DFT results

intermetallic MnNi2 (space group No. 63) by DFT-r2SCAN -> reflectance (450 nm) 53 %, reflectance (550 nm) 56 %, reflectance (633 nm) 58 %, reflectance (650 nm) 58 %
rhodium platinum germanide RhPt3Ge4 (space group No. 6) by DFT-r2SCAN -> reflectance (450 nm) 53 %, reflectance (550 nm) 50 %, reflectance (633 nm) 48 %, reflectance (650 nm) 48 %